Simulation summary

* BaEuHgTe₃ [Cmcm]: r2SCAN+rVV10 unit cell volume 839.3 Å³, number of formula units Z 4, volume per atom 34.97 Å³
* Al3B4N6As [R3m]: MS-PBEl unit cell volume (hexagonal axes, 42 atoms) 380.8 Å³, volume per atom 9.066 Å³
* intermetallic CaY$_3$Ga$_8$ [R3m, No. 160]: DFT (PBEsol) unit cell volume (hexagonal axes) 686.8 Å³, number of atoms in the cell 36
* cobalt selenide (CoSe) [P6$_3$/mmc, No. 194]: SevenNet-l3i5 (machine-learned potential) unit cell volume 58.35 Å³, number of atoms in the cell 4, volume per atom 14.59 Å³
* lanthanum aluminum oxide (LaAlO$_3$) [P3m1, No. 156]: DFT-LDA unit cell volume (Z = 1) 63.30 Å³
* Al$_3$YPN$_3$ [Cm, No. 8]: DFT (PBEsol) unit cell volume 223.5 Å³, number of formula units Z 2, volume per atom 13.97 Å³
* Ba$_2$BC$_3$N$_3$ [R3m, No. 160]: r2SCAN meta-GGA unit cell volume (hexagonal axes) 503.5 Å³, number of formula units Z 3
* Al$_2$Ag$_2$SO$_3$ [Pc, No. 7]: MACE-MPA-0 (machine-learned potential) unit cell volume (Z = 2) 239.9 Å³, volume per atom 14.99 Å³
* intermetallic CsNaPt [Pnma, No. 62]: DFT (PBE) unit cell volume 383.0 Å³, number of formula units Z 4, volume per atom 31.92 Å³
* intermetallic Zr$_3$Al$_5$ [Pmmm, No. 47]: r2SCAN meta-GGA unit cell volume 146.6 Å³, number of atoms in the cell 8, volume per atom 18.33 Å³
* Ruddlesden-Popper Zr$_2$Ba$_3$S$_7$ [I4/mmm, No. 139]: r2SCAN meta-GGA unit cell volume 646.8 Å³, number of formula units Z 2
* Li$_4$S$_2$O$_4$ [C2, No. 5]: r2SCAN meta-GGA unit cell volume 262.0 Å³, number of formula units Z 2